DFT results

r2SCAN with HSE06 band edges predicts that a substitutional N impurity at the O site (NO) in Ba2Si3O8 in P21/c, No. 14 (atomic position 4e: 0.5, 0.65, 0.71) has a transition level ε(0/+) measured down from the CBM of 6.25 eV, a transition level ε(-/0) measured from the VBM of 2.21 eV and a transition level ε(-/0) measured down from the CBM of 4.09 eV.
r2SCAN with HSE06 band edges gives a substitutional C impurity at the O site (CO) in laurionite-type Pb(OH)I a transition level ε(3+/4+) measured down from the CBM of 3.51 eV, a transition level ε(2+/3+) measured from the VBM of 0.71 eV, a transition level ε(2+/3+) measured down from the CBM of 2.98 eV, a transition level ε(+/2+) measured from the VBM of 1.55 eV and a transition level ε(+/2+) measured down from the CBM of 2.13 eV.
r2SCAN with HSE06 band edges predicts that a W vacancy (VW) in tetragonal Sr2MgWO6 has a transition level ε(3+/4+) measured down from the CBM of 4.05 eV, a transition level ε(2+/3+) measured from the VBM of 1.36 eV, a transition level ε(2+/3+) measured down from the CBM of 3.10 eV, a transition level ε(+/2+) measured from the VBM of 1.98 eV and a transition level ε(+/2+) measured down from the CBM of 2.48 eV.
HSE06 predicts that a Ti vacancy (VTi) in Y4Ti3GeO14 in R-3m, No. 166 has a transition level ε(3+/4+) measured down from the CBM of 3.57 eV, a transition level ε(4-/0) measured from the VBM of 1.86 eV and a transition level ε(4-/0) measured down from the CBM of 2.63 eV.
r2SCAN with HSE06 band edges predicts that a substitutional N impurity at the O site (NO) in Ca2ZrTiSi2O10 in P-1, No. 2 (2i site at (0.39, 0.24, 0.57)) has a transition level ε(2+/3+) measured down from the CBM of 4.59 eV, a transition level ε(+/2+) measured from the VBM of 1.93 eV, a transition level ε(+/2+) measured down from the CBM of 3.09 eV, a transition level ε(-/+) measured from the VBM of 2.18 eV and a transition level ε(-/+) measured down from the CBM of 2.83 eV.
HSE06 predicts that a substitutional N impurity at the O site (NO) in melilite-type Ba2ZnGe2O7 (Wyckoff position 2c at (0, 0.5, 0.84)) has a transition level ε(2+/3+) measured down from the CBM of 4.98 eV, a transition level ε(-/0) measured from the VBM of 2.13 eV and a transition level ε(-/0) measured down from the CBM of 2.91 eV.
DD-RSH-CAM gives Cu on C's site in C in Fd-3m a transition level ε(2-/-) measured down from the CBM of 1.39 eV.
r2SCAN with HSE06 band edges gives a Sn-on-Mg antisite (SnMg) in MgSnN2 in Pna21, No. 33 (remark: further charges may be stable) a transition level ε(+/2+) measured down from the CBM of 0.12 eV, a transition level ε(0/+) measured from the VBM of 2.24 eV and a transition level ε(0/+) measured down from the CBM of 0.03 eV.